Formula; Space group; Functional; Result
divanadium pentoxide (V2O5); C2/m; r2SCAN meta-GGA; "conventional cell volume 365.4 Å³; number of atoms in the cell 28"
ScHfP2; R-3m; DFT-LDA; "conventional cell volume (hexagonal axes) 207.5 Å³; number of atoms in the cell 12"
Sc5Te6; C2/m; r²SCAN+rVV10; "conventional cell volume 590.9 Å³; number of atoms in the cell 22"
Zr4NiGa; P4/mcc; r²SCAN+rVV10; "conventional cell volume (Z = 2) 230.8 Å³; volume per atom 19.23 Å³"
NbAuGa; P63/mmc; AM05; conventional cell volume (6 atoms) 98.25 Å³
α-cristobalite SiO2; P41212; r2SCAN meta-GGA; conventional cell volume (Z = 4) 172.7 Å³
Cu3In2AlO6; C2/m; DFT (PBEsol); conventional cell volume (Z = 2) 297.4 Å³
TaNb3C2As2; P3m1; r²SCAN+SOC; "conventional cell volume 114.7 Å³; number of formula units Z 1"